First-principles data

[DFT (r2SCAN)] Ca2PtGa12 (P4/mmm): electrons per atom (filled shells, Pt 5d) = 8.9, band centre from the Fermi level (filled shells, Pt 5d) = -4.17 eV, electrons per atom (filled shells, Ga 4s) = 1.1, band centre from the Fermi level (filled shells, Ga 4s) = -6.77 eV, electrons per atom (filled shells, Ga 4p) = 2.2, band centre from the Fermi level (filled shells, Ga 4p) = -3.64 eV
[DFT (r2SCAN)] BaAgF4 (C2/c): electrons per atom (filled shells, Ag 4d) = 9.3, band centre from the valence band top (filled shells, Ag 4d) = -2.80 eV, electrons per atom (filled shells, Ba 5p) = 5.9, band centre from the valence band top (filled shells, Ba 5p) = -10.37 eV, electrons per atom (filled shells, F 2p) = 5.7, band centre from the valence band top (filled shells, F 2p) = -3.06 eV
[DFT (r2SCAN)] LaAg3Ga (Cm): electrons per atom (filled shells, La 5d) = 2.2, band centre from the Fermi level (filled shells, La 5d) = -2.30 eV, electrons per atom (filled shells, La 4f) = 0.1, band centre from the Fermi level (filled shells, La 4f) = -2.00 eV, electrons per atom (filled shells, Ag 4d) = 9.8, band centre from the Fermi level (filled shells, Ag 4d) = -5.07 eV
[r2SCAN+rVV10] Cs4AgAuI2 (P2/m): electrons per atom (filled shells, I 5p) = 5.7, band centre from the valence band top (filled shells, I 5p) = -2.15 eV
[r2SCAN+rVV10] C14H20Cl4N2O4U (P-1): electrons per atom (filled shells, N 2p) = 3.5, band centre from the valence band top (filled shells, N 2p) = -6.79 eV, electrons per atom (filled shells, H 1s) = 0.7, band centre from the valence band top (filled shells, H 1s) = -5.67 eV, electrons per atom (filled shells, U 6d) = 1.8, band centre from the valence band top (filled shells, U 6d) = -2.89 eV
[DFT (r2SCAN)] Y2Cu4SnGe3 (P-4m2): electrons per atom (filled shells, Sn 5p) = 2.9, band centre from the Fermi level (filled shells, Sn 5p) = -3.98 eV, electrons per atom (filled shells, Ge 4s) = 1.4, band centre from the Fermi level (filled shells, Ge 4s) = -9.00 eV, electrons per atom (filled shells, Ge 4p) = 3.3, band centre from the Fermi level (filled shells, Ge 4p) = -3.33 eV
[r2SCAN+rVV10] Cs3Bi3PaSe8 (R-3m): electrons per atom (filled shells, Pa 5f) = 1.8, band centre from the valence band top (filled shells, Pa 5f) = -0.99 eV, electrons per atom (filled shells, Se 4p) = 4.7, band centre from the valence band top (filled shells, Se 4p) = -3.03 eV
[r2SCAN+rVV10] Tl3PuS3 (P2_1/m): electrons per atom (filled shells, Tl 6s) = 1.8, band centre from the valence band top (filled shells, Tl 6s) = -5.34 eV, electrons per atom (filled shells, Tl 6p) = 1.0, electrons per atom (filled shells, Pu 6d) = 2.0, electrons per atom (filled shells, Pu 5f) = 5.3, band centre from the valence band top (filled shells, Pu 5f) = -0.80 eV
[r2SCAN+rVV10] Pb3Sb2Te2S4 (R-3m): electrons per atom (filled shells, Pb 6s) = 1.9, band centre from the valence band top (filled shells, Pb 6s) = -7.56 eV, electrons per atom (filled shells, Pb 6p) = 1.5, electrons per atom (filled shells, Sb 5s) = 1.9, band centre from the valence band top (filled shells, Sb 5s) = -8.75 eV, electrons per atom (filled shells, Sb 5p) = 2.6
[DFT (r2SCAN)] VFeCoSi (F-43m): electrons per atom (filled shells, Si 3p) = 3.2, band centre from the Fermi level (filled shells, Si 3p) = -4.81 eV
[DFT (r2SCAN)] La3Pd2Au (R-3c): electrons per atom (filled shells, Au 5d) = 9.6, band centre from the Fermi level (filled shells, Au 5d) = -5.18 eV
[r2SCAN+rVV10] Ti3NbSe8 (R-3m): electrons per atom (filled shells, Ti 3d) = 2.7, band centre from the Fermi level (filled shells, Ti 3d) = -2.97 eV, electrons per atom (filled shells, Nb 4d) = 4.0, electrons per atom (filled shells, Se 4p) = 4.4, band centre from the Fermi level (filled shells, Se 4p) = -3.14 eV
[r2SCAN+rVV10] LaCu2Sb2O4S2 (I4/mmm): electrons per atom (filled shells, Sb 5s) = 1.7, band centre from the Fermi level (filled shells, Sb 5s) = -7.64 eV, electrons per atom (filled shells, Sb 5p) = 1.5, band centre from the Fermi level (filled shells, Sb 5p) = -5.08 eV, electrons per atom (filled shells, O 2p) = 4.9, band centre from the Fermi level (filled shells, O 2p) = -4.30 eV
[DFT (r2SCAN)] Mo4Cr5 (I4/mmm): electrons per atom (filled shells, Mo 4d) = 5.2, band centre from the Fermi level (filled shells, Mo 4d) = -2.85 eV, electrons per atom (filled shells, Cr 3d) = 5.0, band centre from the Fermi level (filled shells, Cr 3d) = -2.37 eV
[r2SCAN+rVV10] C20H20Br4O8 (P-1): electrons per atom (filled shells, C 2p) = 2.6, band centre from the valence band top (filled shells, C 2p) = -5.36 eV, electrons per atom (filled shells, H 1s) = 0.7, band centre from the valence band top (filled shells, H 1s) = -5.67 eV, electrons per atom (filled shells, O 2p) = 4.4, band centre from the valence band top (filled shells, O 2p) = -4.14 eV
[r2SCAN+U] Ce2Th3O9 (I-4m2): electrons per atom (filled shells, Ce 5d) = 1.2, band centre from the valence band top (filled shells, Ce 5d) = -4.57 eV, electrons per atom (filled shells, Ce 4f) = 1.2, band centre from the valence band top (filled shells, Ce 4f) = -0.54 eV, electrons per atom (filled shells, Th 6d) = 1.3, band centre from the valence band top (filled shells, Th 6d) = -5.16 eV
[DFT (r2SCAN)] NiIrSi2 (Pmm2): electrons per atom (filled shells, Ni 3d) = 8.9, band centre from the Fermi level (filled shells, Ni 3d) = -2.53 eV, electrons per atom (filled shells, Ir 5d) = 8.1, band centre from the Fermi level (filled shells, Ir 5d) = -4.11 eV, electrons per atom (filled shells, Si 3p) = 2.8, band centre from the Fermi level (filled shells, Si 3p) = -5.36 eV
[DFT (r2SCAN)] BaSi(AsO4)2 (C2/m): electrons per atom (filled shells, As 4p) = 1.2, band centre from the valence band top (filled shells, As 4p) = -5.03 eV, electrons per atom (filled shells, O 2p) = 5.1, band centre from the valence band top (filled shells, O 2p) = -2.62 eV
[DFT (r2SCAN)] IrB (Cmcm): electrons per atom (filled shells, Ir 5d) = 7.8, band centre from the Fermi level (filled shells, Ir 5d) = -4.39 eV, electrons per atom (filled shells, B 2p) = 2.4, band centre from the Fermi level (filled shells, B 2p) = -5.76 eV
[DFT (r2SCAN)] Sc2ZnGa9 (P4/mmm): electrons per atom (filled shells, Ga 4p) = 2.1, band centre from the Fermi level (filled shells, Ga 4p) = -4.15 eV
[DFT (r2SCAN)] RbLuF4 (Cmcm): electrons per atom (filled shells, Rb 4p) = 6.0, band centre from the valence band top (filled shells, Rb 4p) = -7.28 eV, electrons per atom (filled shells, Lu 5d) = 1.0, band centre from the valence band top (filled shells, Lu 5d) = -2.82 eV, electrons per atom (filled shells, Lu 4f) = 14, band centre from the valence band top (filled shells, Lu 4f) = -0.56 eV
[DFT (r2SCAN)] Sc3Pd4Sn (P4/mmm): electrons per atom (filled shells, Sc 3d) = 1.7, band centre from the Fermi level (filled shells, Sc 3d) = -2.57 eV, electrons per atom (filled shells, Pd 4d) = 9.3, band centre from the Fermi level (filled shells, Pd 4d) = -3.63 eV, electrons per atom (filled shells, Sn 5s) = 1.4, band centre from the Fermi level (filled shells, Sn 5s) = -8.00 eV
[DFT (r2SCAN)] Zr4W2Ga3C3 (C2/c): electrons per atom (filled shells, Ga 4p) = 2.3, band centre from the Fermi level (filled shells, Ga 4p) = -3.11 eV, electrons per atom (filled shells, C 2p) = 3.2, band centre from the Fermi level (filled shells, C 2p) = -4.53 eV
[DFT (r2SCAN)] YAgSn (P6_3mc): electrons per atom (filled shells, Y 4d) = 2.1, band centre from the Fermi level (filled shells, Y 4d) = -2.55 eV, electrons per atom (filled shells, Ag 4d) = 9.7, band centre from the Fermi level (filled shells, Ag 4d) = -5.60 eV, electrons per atom (filled shells, Sn 5s) = 1.4, band centre from the Fermi level (filled shells, Sn 5s) = -8.03 eV